* CdHg5S3Se3 in Cm: Stillinger-Weber (force field) volume of the unit cell 635.9 Å³, number of formula units Z 2
* Si3Ge6C in R3m: PBEsol unit cell volume (hexagonal axes, Z = 3) 591.3 Å³, volume per atom 19.71 Å³
* NaCl-type cadmium(II) telluride: r²SCAN+rVV10 conventional cell volume (Z = 4) 220.8 Å³
* L10 FeNi in P4/mmm: SevenNet-0 (machine-learned potential) cell volume 22.60 Å³, number of formula units Z 1